{"compound": "Cu₂Ir", "space_group": "Cmcm", "method": "vdW-DF3-opt1", "electronic density of states near the Fermi level (within about 0.2 eV) [states/eV per atom]": 0.885}
{"compound": "Ni₂AsSe₂", "system": "free-standing 2D crystal, two layers, turned 180°, Se over As", "method": "vdW-DF", "electronic density of states near the Fermi level (within about 0.2 eV) [states/eV per atom]": 0.540}
{"compound": "SnVMoS6", "space_group": "P3m1", "system": "at 4 GPa", "method": "LDA", "electronic density of states near the Fermi level (within about 0.2 eV) [states/eV per atom]": 0.488, "largest on-site spin moment [Bohr magnetons]": 0.000}
{"compound": "YZn₂Ge", "space_group": "P4/mmm", "system": "+1.6% biaxial strain in the (001) plane", "method": "WC", "electronic density of states near the Fermi level (within about 0.2 eV) [states/eV per atom]": 0.309, "average vF [10⁵ m/s]": 8.668}
{"compound": "BaSrRhO₃", "space_group": "C2/m", "system": "(100) facet, 13.0 Å film", "method": "r²SCAN", "electronic density of states near the Fermi level (within about 0.2 eV) [states/eV per atom]": 0.360}
{"compound": "V₂MoPd", "system": "(110) slab, about 11 Å thick, with Zn for the outermost Pd", "method": "PBEsol", "electronic density of states near the Fermi level (within about 0.2 eV) [states/eV per atom]": 1.323}
{"compound": "rock-salt cadmium telluride", "space_group": "Fm3̄m", "method": "r²SCAN", "electronic density of states near the Fermi level (within about 0.2 eV) [states/eV per atom]": 0.413, "average vF [10⁵ m/s]": 5.086}
{"compound": "YRu₃AlAs", "space_group": "P6̄m2", "method": "revTPSS", "remark": "doubtful", "electronic density of states near the Fermi level (within about 0.2 eV) [states/eV per atom]": 0.877}
{"compound": "NiAs-type IrSn", "space_group": "P6₃/mmc", "system": "-0.75% biaxial strain in the (11-20) plane", "method": "AM05", "electronic density of states near the Fermi level (within about 0.2 eV) [states/eV per atom]": 0.406, "average vF [10⁵ m/s]": 7.571}
{"compound": "TiCoAl", "space_group": "I4mm", "method": "LDA", "electronic density of states near the Fermi level (within about 0.2 eV) [states/eV per atom]": 0.885, "average vF [10⁵ m/s]": 2.391, "GH [GPa]": 77.87, "Hill-averaged Young's modulus [GPa]": 201.9, "elastic constant C11 [GPa]": 273.0, "elastic constant C12 [GPa]": 98.07}
{"compound": "MgCuIn", "space_group": "I4mm", "method": "r²SCAN", "electronic density of states near the Fermi level (within about 0.2 eV) [states/eV per atom]": 0.261, "direction-averaged Drude plasma frequency [eV]": 7.367, "Drude ħω_p (ab-plane component) [eV]": 8.591, "c-axis unscreened plasma energy [eV]": 3.900, "ρ × λ (directional average) [10⁻¹⁶ Ω m²]": 11.87, "in-plane ρλ product [10⁻¹⁶ Ω m²]": 8.959}
{"compound": "Sc₂NiAs", "system": "(010) slab, about 9 Å thick (on the ordered crystal's own axes), with Pt for the outermost Ni", "method": "HSE06", "electronic density of states near the Fermi level (within about 0.2 eV) [states/eV per atom]": 0.311, "spin polarisation of the electronic states near the Fermi level [%]": -21.77, "largest on-site spin moment [Bohr magnetons]": 0.171}